First-principles data

r2SCAN meta-GGA gives zabuyelite (Li2CO3) in C2/c a Li a-axis RMS displacement at 298 K of 0.109 angstrom, a r.m.s. amplitude of vibration of lithium parallel to the b axis at 298 K of 0.105 angstrom, a 298 K rms displacement ⟨u_c²⟩^(1/2) of lithium atoms of 0.137 angstrom, a C a-axis RMS displacement at 298 K of 0.084 angstrom, a r.m.s. amplitude of vibration of carbon parallel to the b axis at 298 K of 0.082 angstrom and a 298 K rms displacement ⟨u_c²⟩^(1/2) of carbon atoms of 0.105 angstrom. r2SCAN meta-GGA gives K₄P₂S₆·4H₂O in P2₁/c a S a-axis RMS displacement at 298 K of 0.151 angstrom, a r.m.s. amplitude of vibration of sulfur parallel to the b axis at 298 K of 0.148 angstrom and a 298 K rms displacement ⟨u_c²⟩^(1/2) of sulfur atoms of 0.148 angstrom.